## barium gallate (space group Cmc21), n-type conduction
r2SCAN + SOC results
thermopower at 600 K for a doping level of 1e+18 cm⁻³: -458 μV/K
thermopower at 600 K for a doping level of 1e+19 cm⁻³: -264 μV/K
thermopower at 600 K for a doping level of 1e+20 cm⁻³: -100 μV/K